Calculated properties

crystal  symmetry  case  theory  remark  result  experiment
Pd8SbAs2  C2/m, no. 12  -  r2SCAN  -  shear modulus G 32.4 GPa; E 90.5 GPa; Poisson's coefficient ν 0.40; crystal density 10.7 g/cc; incompressibility K 146 GPa; AU 1.0  -
TaN (tantalum mononitride)  I41md, no. 109  +2.4% biaxial strain in the (001) plane, other dimensions held  HSEsol  -  theoretical bandgap energy 1.04 eV  unstrained TaN (ε, hexagonal, P-62m): band gap = 0 eV (a metal, no gap)
KAu5  P6/mmm, no. 191  -  PBEsol  -  crystal density 13.64 g/cc; energy above the lowest-energy combination of other phases -33 meV/atom; D(EF) 0.22 per eV per atom  -
Ba2TeSeS2  Pm, no. 6  -  rev-vdW-DF2  -  mixing energy relative to BaSeS and BaTeS in the Cmcm structure 6.708 meV/atom  -
SrTa2Sb2O9  I4/mmm, no. 139  -  a calculation of effective masses (r²SCAN on HSE06's structure, without spin-orbit coupling)  -  electron density-of-states effective mass 0.82 m_e; hole density-of-states effective mass 5.50 m_e; average hole effective mass 3.76 m_e; smallest splitting between the lowest and next conduction bands near the conduction band minimum 0.00 eV; electron effective mass in the lightest direction 0.41 m_e; heaviest principal electron mass 3.67 m_e  -
BaIn2Sn2  I4/mmm, no. 139  -  HSE06  -  theoretical bandgap energy 0.00 eV  -
Y2Ir2Ge(010) surface  C2/c, no. 15  -  r2SCAN  -  E_surf 1.39 J/m2  -
Ga2CrS4  I-4, no. 82  -  r2SCAN  -  K0 44 GPa  -
Cs2CaCu3F12  R-3m, no. 166  -  r2SCAN  -  average atomic basin volume of cesium from Bader analysis 37.1 Å^3; average atomic basin volume of calcium from Bader analysis 11.7 Å^3; average atomic basin volume of copper from Bader analysis 7.3 Å^3; average atomic basin volume of fluorine from Bader analysis 14.5 Å^3  -
C2/c Y2SiO5(20-1) on P-31m Li2ZrF6(10-11)  -  -  r²SCAN+rVV10 with HSE06 band edges  -  valence band lineup (Y2SiO5 measured from Li2ZrF6) 2.63 eV; conduction band lineup (Y2SiO5 measured from Li2ZrF6) 0.21 eV  -
CuInSiSe4  I-4, no. 82  at 600 K  r²SCAN+rVV10  -  lattice contribution to the thermal conductivity along a within one grain of size 100 nm 1.3 W/(m K); intragrain lattice thermal conductivity along b for a grain size of 100 nm 1.3 W/(m K); single-grain lattice thermal conductivity κl (c axis, 100 nm grain) 1.8 W/(m K)  -
Zr5Ru4In  P4/mmm, no. 123  -2.4% uniaxial strain along [100]  PBEsol  -  axial stress under uniaxial loading (tensile positive) -6.083 GPa  -
Y3Se4  C2/m, no. 12  -  r²SCAN+rVV10  -  450 nm reflectance 21 %; 550 nm reflectance 15 %; 633 nm reflectance 11 %; 650 nm reflectance 11 %  -
Rb2MnBr3Cl  Ama2, no. 40  -  r²SCAN+U+rVV10  -  electron effective mass m* 0.39 m_e  -
La3TeI7  P3m1, no. 156  -  r²SCAN+rVV10  -  mean atomic volume 46.0 A^3/atom  -
KCa12Si4O18(SO4)2F  R-3m, no. 166  -  r²SCAN shifted to the HSE06 gap  -  optical absorption edge at 1 μm⁻¹ (direct transitions only) 6.34 eV; theoretical optical absorption onset relative to Eg 0.33 eV; optical absorption edge at 10 μm⁻¹ (direct transitions only) 7.67 eV; direct absorption coefficient at 589 nm 0.00 per μm; ideal PCE at 0.5 μm absorber thickness (direct transitions only) 0.0 %  -
Mg2AsP3  C2, no. 5  -  PBEsol  -  S-wave velocity of the polycrystalline material 2.671 km/s; Debye characteristic temperature from elastic data 318.7 K  -
La2SeSHF  P3m1, no. 156  1 + 1 superlattice  r2SCAN  -  direction-averaged hole mass mh (harmonic mean) 1.353 m_e; maximum zone-centre vibrational frequency of the computational cell 948.3 1/cm  -
Y3AuZn2(110) surface  P4/mmm, no. 123  5.0 Å film  r2SCAN  -  average nearest-neighbor distance ⟨dNN⟩ 2.937 angstrom; z_max − z_min of the slab's atomic positions 3.050 angstrom; shortest nearest-neighbor distance 2.895 angstrom  -
ZrTi6Sn4  C2/m  Sb substituting for Sn (12-fold site), 1 in 12  PBEsol  -  density of states within about 0.4 eV of the Fermi energy 1.010 states/eV per atom  -
TaMoSi  Ima2, no. 46  -  PBEsol  -  K0 240 GPa  -
NiCrTiS4  Cm, no. 8  -  r²SCANh  -  theoretical smallest direct gap 1.01 eV; crystal density 4.07 g/cc; energy above the lowest-energy combination of other phases 7 meV/atom  -
YTi2Ru3  P4/mmm, no. 123  -  MACE-MPA-0 (machine-learned potential)  -  formation energy from the elements -0.56 eV per atom  -
hafnon (hafnium orthosilicate)  -  -  HSE06  -  theoretical smallest direct gap 7.71 eV  -
BaZnOTe  P63mc  at 300 K  r²SCAN+rVV10  -  median heat-carrier speed in the least thermally conductive direction 1.3 km/s; median phonon scattering time for heat-carrying modes in the direction of poorest heat conduction 15 ps  -
CdP4 (cadmium tetraphosphide)  P21/c, no. 14  -  r²SCAN with spin–orbit coupling  The undoped crystal's own electrons and holes change the coefficient by 10 μV/K or more up to 10¹⁹ per cm³ at 900 K, and the second set's often at heavier doping and lower temperature too. Those values hang on the gap, and on giving electrons and holes the same relaxation time. r2SCAN usually makes a gap too narrow. HSE06 gives these bands a gap of 1.03 eV  lowest principal conductivity over scattering time at room temperature without doping 7.4e-06 ×10¹⁸ per Ω m s; lowest principal conductivity over scattering time at 600 K without doping 0.0083 ×10¹⁸ per Ω m s; lowest principal conductivity over scattering time at 900 K without doping 0.11 ×10¹⁸ per Ω m s  -
RhZn7  Fm-3m, no. 225  on the lattice of RhPd7  MACE-MPA-0 (machine-learned potential)  -  polycrystalline shear modulus in the Voigt-Reuss-Hill approximation 25.60 GPa; polycrystalline Young's modulus (Hill) 68.18 GPa; elastic stiffness c11 94.01 GPa; elastic stiffness c12 54.07 GPa; elastic stiffness c44 30.23 GPa; νH 0.331  -
La2RhAl7  P-4m2, no. 115  -  r2SCAN  -  CIELAB lightness 82; CIELAB a* (+ red, − green) -2; b* coordinate in CIELAB colour space 7; CIELAB chroma C* 8  -
SrCaZr2O6  Cmmm, no. 65  -  r2SCAN  -  shear modulus G 96.9 GPa; E 242 GPa; Poisson's coefficient ν 0.25; crystal density 4.96 g/cc; incompressibility K 156 GPa; AU 0.22  -
Mg2Ir5GaB2  P4/mbm, no. 127  -  r2SCAN  -  DOS at the Fermi level 0.22 per eV per atom  -
KLi2BiS4  I-42m, no. 121  -  AK13  -  electron effective mass m* 1.32 m_e  -
Sc3InO  Imma, no. 74  -  r2SCAN  -  worst-axis resistivity scaling figure of merit ρ0 × λ 47.1 ×10⁻¹⁶ Ω m²  -